With WC, we obtain for HgCd2S2Te (P3m1) a volume of the unit cell (12 atoms) of 336.9 Å³.

Calculations on Ag2CdSnSe2S2 (C2) with r2SCAN+rVV10 yield a volume of the unit cell of 412.3 Å³ and a number of formula units Z of 2.

With GGA-PBE, we obtain for C (Fd-3m) a volume of the unit cell (8 atoms) of 45.52 Å³.

With GGA-PBE, we obtain for MgMnO3 (R-3) a volume of the unit cell (hexagonal axes) of 297.3 Å³ and a number of formula units Z of 6.

Calculations on PtIn (P63/mmc) with OFR2 yield a volume of the unit cell of 80.32 Å³ and a number of atoms in the cell of 4.

Calculations on monoclinic Al$_4$NiSc (P2$_1$/m, #11) with MACE-MPA-0 (machine-learned potential) yield a volume of the unit cell (Z = 2) of 195.1 Å³.

With MACE-MPA-0 (machine-learned potential), we obtain for orthorhombic NbBiPb$_2$O$_6$ (Pmm2, #25) a volume of the unit cell of 179.8 Å³ and a number of atoms in the cell of 10.

Calculations on orthorhombic Hg$_4$CdSeTe$_4$ (Imm2, #44) with PET-OMat-S (machine-learned potential) yield a volume of the unit cell of 709.9 Å³ and a number of atoms in the cell of 20.

With HSE, we obtain for tetragonal Sn$_2$Cu$_4$La (I4/mcm, #140) a volume of the unit cell (Z = 4) of 517.9 Å³.

With rSCAN, we obtain for cubic Hf$_2$SrBaO$_6$ (Fm$\bar{3}$m, #225) a volume of the unit cell of 563.7 Å³ and a number of formula units Z of 4.

Calculations on trigonal CaAs$_2$O$_6$ (P$\bar{3}$1m, #162) with r²SCAN yield a volume of the unit cell (9 atoms) of 103.7 Å³.

With r²SCAN, we obtain for tetragonal GaIn$_2$As$_3$ (I4/mmm, #139) a volume of the unit cell (Z = 2) of 260.7 Å³ and a volume per atom of 21.72 Å³.

Calculations on monoclinic W$_4$CrSc (Cm, #8) with PET-OMAD-S (machine-learned potential) yield a volume of the unit cell of 186.3 Å³ and a number of formula units Z of 2.

Calculations on hcp nickel with GGA-PBEsol yield a volume of the unit cell (2 atoms) of 20.83 Å³.

With r²SCAN, we obtain for half-Heusler BiCoZr a volume of the unit cell of 236.6 Å³ and a number of formula units Z of 4.

With r²SCAN, we obtain for Sr2YbTaO6 (P21/c) a volume of the unit cell (20 atoms) of 276.6 Å³.

With r²SCAN, we obtain for rhombohedral GaInNi$_3$S$_2$ (R$\bar{3}$m, #166) a volume of the unit cell (hexagonal axes, Z = 3) of 321.3 Å³.

Calculations on cubic aluminum (Fm$\bar{3}$m, #225) with rSCAN yield a volume of the unit cell (4 atoms) of 63.69 Å³.

With r2SCAN+U, we obtain for monoclinic TaNi$_2$O$_4$ (P2/m, #10) a volume of the unit cell of 92.26 Å³ and a number of atoms in the cell of 7.

Calculations on rhombohedral Zr$_2$Sc (R$\bar{3}$m, #166) with r²SCAN yield a volume of the unit cell (hexagonal axes, 18 atoms) of 427.0 Å³.

Calculations on Nb6FeAl (Pm-3) with r2SCAN+rVV10 yield a volume of the unit cell of 134.7 Å³, a number of formula units Z of 1 and a volume per atom of 16.84 Å³.

With GGA-PBE, we obtain for cementite-type Pd$_3$P a volume of the unit cell of 239.2 Å³, a number of formula units Z of 4 and a volume per atom of 14.95 Å³.

Calculations on rhombohedral ZrHf$_2$SiO$_8$ (R3m, #160) with SevenNet-0 (machine-learned potential) yield a volume of the unit cell (hexagonal axes, 36 atoms) of 371.0 Å³ and a volume per atom of 10.31 Å³.

Calculations on rhombohedral HgMgSe$_2$ (R$\bar{3}$m, #166) with SG4 yield a volume of the unit cell (hexagonal axes) of 334.0 Å³ and a number of formula units Z of 3.